Simulation summary

Within r2SCAN meta-GGA, FeNiP6 (C2/m) is found to have an elastic constant C11 of 299 GPa, an elastic constant C12 of 65.5 GPa, an elastic constant C13 of 77.1 GPa, an elastic constant C22 of 320 GPa, an elastic constant C23 of 64.9 GPa and an elastic constant C33 of 318 GPa. Co5Se8 (F-43m) was studied in r2SCAN meta-GGA, where its elastic constant C11 equals 109 GPa, its elastic constant C12 equals 50.0 GPa and its elastic constant C44 equals 34.0 GPa.